First-principles data

Ca2GeO4 (P63mc) by MACE-MPA-0 (machine-learned potential) => volume of the unit cell 213.9 Å³, number of formula units Z 2